DFT results

Ni$_2$CuAg$_5$Al$_2$ (Pm, no. 6) was studied in DFT (r2SCAN), where its near-Fermi-level density of states (DOS, window half-width ≈ 0.4 eV) equals 0.564 states/eV per atom, its DOS spin polarization near E$_F$ equals -36.01 %, its maximum local spin moment equals 0.506 Bohr magnetons and its energy relative to the composition-weighted average of NiCu$_3$Al and NiAg$_3$Al in their R3m forms equals 21.61 meV per atom.